W-Ru compound WRu₂ in P3̄m1, no. 164; PET-OMat-S (machine-learned potential); cell volume V (Z = 1) 44.72 Å³; volume per atom 14.91 Å³
Ni-Co-Cu-Bi compound Ni₅CoCu₄Bi₂ in Cm, no. 8; r²SCAN (remark: doubtful: it relaxed to a cell whose proportions differ from the given one's by over 8%); cell volume V 319.8 Å³; number of atoms in the cell 24
PdAu2In in I-4m2; r2SCAN+D3(BJ); cell volume V 137.3 Å³; number of formula units Z 2
HgCdBe₃Se₅ (mercury cadmium beryllium selenide) in P2₁, no. 4; r2SCAN+rVV10; cell volume V (20 atoms) 419.6 Å³
Sc2B3C5 in Amm2; PBE; cell volume V (Z = 2) 181.0 Å³; volume per atom 9.050 Å³
beta-MgCl2 in P-3m1; PET-MAD-S 1.6+D3(BJ) (machine-learned potential); cell volume V (3 atoms) 65.88 Å³
Lu in P63/mmc; r2SCANh; cell volume V 59.56 Å³; number of atoms in the cell 2
In4AlP4Sb in R3m; r²SCAN; cell volume V (hexagonal axes) 789.6 Å³; number of formula units Z 3; volume per atom 26.32 Å³
NbCo₂Sb (niobium cobalt antimonide) in Fm3̄m, no. 225; MACE-MPA-0 (machine-learned potential); cell volume V 234.8 Å³; number of formula units Z 4
CaTaN₂ (calcium tantalum nitride) in P6₃/mmc, no. 194; r²SCAN; cell volume V 95.76 Å³; number of atoms in the cell 8
BaSr2SnO in P4/mmm; PBEsol; cell volume V (5 atoms) 141.1 Å³; volume per atom 28.22 Å³
SnGeSiSe6 in P2; PBE; cell volume V (9 atoms) 337.1 Å³; volume per atom 37.45 Å³
Sc-Co-Rh-Pt compound Sc₃CoRh₂Pt₆ in C2/m, no. 12; MACE-MPA-0 (machine-learned potential); cell volume V 376.2 Å³; number of formula units Z 2; volume per atom 15.68 Å³
Cs₄Li₃AgTi₂Te₈ in C2, no. 5; PET-OMat-S (machine-learned potential); cell volume V 1361 Å³; number of atoms in the cell 36
Be2Sn2PAs3 in C2; HSE06; cell volume V 343.6 Å³; number of atoms in the cell 16
PdCuO₂ (palladium copper oxide) in R3̄m, no. 166; CHGNet 0.3.0 (machine-learned potential); cell volume V (hexagonal axes, 12 atoms) 139.2 Å³